Computed values

Formula  Symmetry  Method  Result
CsBaCO3F  P-6m2  PBEsol  shear modulus (Hill average) 17.09 GPa; Young's modulus (Hill average) 45.02 GPa; elastic constant C11 70.85 GPa; elastic constant C12 34.02 GPa; elastic constant C13 20.65 GPa
ZnPbSSe  P3m1, trigonal  PBEsol  hole mass (harmonic mean over directions) 0.799 m_e; shear modulus (Hill average) 22.57 GPa; Young's modulus (Hill average) 59.47 GPa; elastic constant C11 89.97 GPa; elastic constant C12 34.72 GPa